Computed values

LiCaP₃O₉ (P1̄, No. 2), neutral O vacancy (V_O), 2i site at (0.48, 0.24, 0.58), O-rich conditions by r²SCAN -> unrelaxed formation energy 5.50 eV, change of net moment 0.0 μB
Mg2Mn3ScS8 (C2/m), neutral Sc vacancy, Sc-rich by r²SCAN -> unrelaxed formation energy 8.35 eV
Bi₂OS₂ (P4/nmm, No. 129), neutral S vacancy (V_S), Wyckoff position 2c at (0.25, 0.25, 0.39), S-rich limit by r2SCAN+rVV10 -> unrelaxed formation energy 2.07 eV
yavapaiite-type BaGe(PO₄)₂ (C2/m, No. 12), neutral P vacancy (V_P), P-rich chemical potentials by r²SCAN -> unrelaxed formation energy 16.35 eV, change of net moment 1 μB
La₄PdO₇ (C2/m, No. 12), neutral Pd vacancy (V_Pd), Pd-rich chemical potentials by r²SCAN (remark: Another defect let the crystal relax to a form that is 3 meV per atom lower, so the crystal is unstable at 0 K) -> unrelaxed formation energy 2.95 eV
antifluorite dimagnesium carbide, neutral Mg vacancy (V_Mg), Mg-rich chemical potentials by r²SCAN -> unrelaxed formation energy 3.79 eV, change of net moment 0.0 μB
MgZn₂N₂ (P3̄m1, No. 164), neutral Mg vacancy (V_Mg), Mg-rich chemical potentials by r²SCAN -> unrelaxed formation energy 5.32 eV, change of net moment 0.0 μB
L12 FePt₃ (Pm3̄m, No. 221), neutral Fe vacancy (V_Fe), Fe-rich chemical potentials by r²SCAN -> unrelaxed formation energy 1.71 eV, change of net moment 5 μB
HfZr₄N₄ (I4/m, No. 87), neutral Zr vacancy (V_Zr), Zr-rich chemical potentials by r²SCAN -> unrelaxed formation energy 4.14 eV, change of net moment 0.0 μB
MgB₉N (R3̄m, No. 166), neutral B vacancy (V_B), Wyckoff position 18h (0.11, 0.89, 0.54), in the B-rich limit by r²SCAN -> unrelaxed formation energy 4.80 eV, change of net moment 1 μB
SrTiO3 (P4mm), neutral O vacancy, site 1b at 0.5 0.5 0.02, O-rich by r²SCAN -> unrelaxed formation energy 6.51 eV, change of net moment 0.0 μB
HfTa₃C₄ (Pm3̄m, No. 221), neutral Ta vacancy (V_Ta), Ta-rich chemical potentials by r²SCAN -> unrelaxed formation energy 5.39 eV, change of net moment 0.0 μB
half-Heusler NbCoSb, neutral Nb vacancy (V_Nb), Nb-rich chemical potentials by r²SCAN -> unrelaxed formation energy -0.88 eV
CoNb₃S₆ (P6₃22, No. 182), neutral S vacancy (V_S), S-rich chemical potentials by r²SCAN -> unrelaxed formation energy 3.64 eV, change of net moment 1 μB
MgAuGa (P-62m), neutral Ga vacancy, Ga-rich by r²SCAN -> unrelaxed formation energy 1.12 eV
Cu₃Sn (Cmcm, No. 63), neutral Cu vacancy (V_Cu), at (0.25, 0.86, 0.25), Wyckoff 8g, in the Cu-rich regime by r²SCAN -> unrelaxed formation energy 0.44 eV, change of net moment 0.0 μB